{"compound": "Sr2CdAuZn4", "space_group": "Pm", "method": "GGA-PBEsol", "remark": "doubtful: it relaxed to a cell whose proportions differ from the given one's by over 8%", "unit cell volume [Å³]": 170.5, "number of formula units Z": 1}
{"compound": "W4S3Se5", "space_group": "P3m1", "method": "r2SCAN+D3(BJ)", "unit cell volume [Å³]": 234.2, "number of formula units Z": 1}
{"compound": "CuAgZnSiSTe3", "space_group": "P1", "method": "MACE-MPA-0 (machine-learned potential)", "unit cell volume [Å³]": 213.5, "number of atoms in the cell": 8, "volume per atom [Å³]": 26.69}
{"compound": "PbAlAsSe", "space_group": "P4/mmm", "method": "r²SCAN", "unit cell volume [Å³]": 95.58, "number of formula units Z": 1, "volume per atom [Å³]": 23.89}
{"compound": "TaTiC2", "space_group": "R-3m", "method": "DFT-LDA", "unit cell volume (hexagonal axes) [Å³]": 122.9, "number of atoms in the cell": 12, "volume per atom [Å³]": 10.24}
{"compound": "BaPbTiSnO6", "space_group": "P4/nmm", "method": "GGA-PBEsol", "unit cell volume [Å³]": 264.0, "number of atoms in the cell": 20, "volume per atom [Å³]": 13.20}
{"compound": "KCr2Si2O8", "space_group": "C2/m", "method": "r²SCAN", "unit cell volume (Z = 2) [Å³]": 257.4}
{"compound": "Zn4Hg4S4Te3Se", "space_group": "P3m1", "method": "Stillinger-Weber (force field)", "unit cell volume [Å³]": 415.6, "number of formula units Z": 1, "volume per atom [Å³]": 25.97}
{"compound": "LiRhS2", "space_group": "P-3m1", "method": "MACE-MPA-0 (machine-learned potential)", "unit cell volume (4 atoms) [Å³]": 64.70}
{"compound": "KCu4S3", "space_group": "P4/mmm", "method": "MACE-MPA-0 (machine-learned potential)", "unit cell volume (8 atoms) [Å³]": 143.0}
{"compound": "Co3Al4", "space_group": "R3m", "method": "SevenNet-l3i5 (machine-learned potential)", "unit cell volume (hexagonal axes, 21 atoms) [Å³]": 281.3}
{"compound": "YTa3Os2", "space_group": "P4/mmm", "method": "r²SCAN", "unit cell volume [Å³]": 107.3, "number of atoms in the cell": 6, "volume per atom [Å³]": 17.88}
{"compound": "Ca3IrO5", "space_group": "C2/m", "method": "r²SCAN", "unit cell volume [Å³]": 1021, "number of formula units Z": 8}
{"compound": "PbSb2S4", "space_group": "R-3m", "method": "rVV10", "unit cell volume (hexagonal axes, 21 atoms) [Å³]": 540.5}
{"compound": "SnGe2", "space_group": "P-6m2", "method": "AM05", "unit cell volume [Å³]": 323.9, "number of formula units Z": 4}
{"compound": "hexagonal perovskite derivative Ba7Nb4MoO20", "method": "HSE", "unit cell volume [Å³]": 493.1, "number of formula units Z": 1, "volume per atom [Å³]": 15.41}